First-principles data

## AlGa$_2$InP$_4$ (space group Pm)
PET-OMat-S (machine-learned potential) results
volume of the conventional unit cell: 177.4 Å³
number of atoms in the cell: 8
volume per atom: 22.18 Å³

## Rh$_3$YSi$_2$ (space group P6/mmm)
r2SCAN meta-GGA results
volume of the conventional unit cell: 95.20 Å³
number of formula units Z: 1
volume per atom: 15.87 Å³

## Hg2CdSeTe2 (space group Cm)
DFT-LDA results
volume of the conventional unit cell (Z = 2): 381.1 Å³

## wurtzite SiC
r2SCAN meta-GGA results
volume of the conventional unit cell (Z = 2): 41.35 Å³

## CdSe (space group Fm-3m)
r2SCAN meta-GGA results
volume of the conventional unit cell: 184.7 Å³
number of formula units Z: 4

## Y2Pd3Sn5 (space group Cmc21)
r2SCAN meta-GGA results
volume of the conventional unit cell: 878.0 Å³
number of atoms in the cell: 40
volume per atom: 21.95 Å³

## γ-MoC (space group P-6m2)
PET-OMAD-S (machine-learned potential) results
volume of the conventional unit cell (Z = 1): 20.33 Å³
volume per atom: 10.16 Å³

## Rh$_3$Ti$_5$ (space group P4/mmm)
DFT (PBEsol) results
volume of the conventional unit cell (Z = 1): 118.3 Å³

## Sr2Rh5Zn12 (space group R-3m)
r2SCAN meta-GGA results
volume of the conventional unit cell (hexagonal axes, 57 atoms): 941.6 Å³

## In$_2$Cu$_3$ (space group P$\bar{3}$m1)
DFT (PBEsol) results
volume of the conventional unit cell (Z = 1): 81.62 Å³

## SnZnMgO$_4$ (space group Imma)
r2SCAN meta-GGA results
volume of the conventional unit cell (28 atoms): 327.5 Å³

## Zr$_2$SbP (space group P6$_3$/mmc)
rSCAN results
volume of the conventional unit cell: 169.8 Å³
number of atoms in the cell: 8

## Ti$_4$C$_3$N (space group Pm$\bar{3}$m)
DFT (PBEsol) results
volume of the conventional unit cell (Z = 1): 77.89 Å³

## AuCoCuSe$_3$ (space group Pm)
r2SCAN+rVV10 results
volume of the conventional unit cell (60 atoms): 1036 Å³

## Y$_3$O$_4$HSe (space group R$\bar{3}$m)
optB86b-vdW results
volume of the conventional unit cell (hexagonal axes, Z = 6): 792.7 Å³

## SnTiSr$_2$O$_6$ (space group P4/mmm)
CHGNet 0.3.0 (machine-learned potential) results
volume of the conventional unit cell (10 atoms): 131.2 Å³